DFT results

* trigonal Pt$_2$S$_8$Se$_2$Sn$_3$ [No. 156]: PET-OMat-S+D3(BJ) (machine-learned potential) volume of the conventional unit cell (Z = 1) 311.8 Å³, volume per atom 20.78 Å³
* tetragonal CuHLiPt$_2$ [No. 123]: r²SCAN unit cell volume (Z = 1) 55.65 Å³
* BeCd3Se2Te2 [Pmm2]: SevenNet-l3i5 (machine-learned potential) conventional cell volume 235.8 Å³, number of atoms in the cell 8, volume per atom 29.48 Å³
* tetragonal Cu$_2$ScSi$_2$ [No. 139]: LDA unit cell volume 139.0 Å³, number of atoms in the cell 10
* Rh2Pt [P-3m1]: optB86b-vdW unit-cell volume 42.93 Å³, number of formula units Z 1
* monoclinic HfO$_6$Si$_2$ [No. 5]: GGA-PBE cell volume V 291.6 Å³, number of formula units Z 2, volume per atom 16.20 Å³
* Ga2AlSb3 [I-4m2]: GGA-PBEsol unit cell volume 345.9 Å³, number of formula units Z 2
* AgVP2Se6 [P1]: r2SCAN+rVV10 cell volume (Z = 1) 234.5 Å³, volume per atom 23.45 Å³